crystal; functional; remark; harmonic lattice specific heat C_V at 100 K [J g⁻¹ K⁻¹]; harmonic lattice specific heat C_V at 150 K [J g⁻¹ K⁻¹]; harmonic lattice specific heat C_V at 200 K [J g⁻¹ K⁻¹]; harmonic lattice specific heat C_V at 250 K [J g⁻¹ K⁻¹]; harmonic lattice specific heat C_V at 300 K [J g⁻¹ K⁻¹]; harmonic lattice specific heat C_V at 400 K [J g⁻¹ K⁻¹]
amorphous Hf74Al26 oxynitride with 34% N; r2SCAN+rVV10; a learned potential made the glass; 0.118; 0.175; 0.223; 0.261; 0.289; 0.326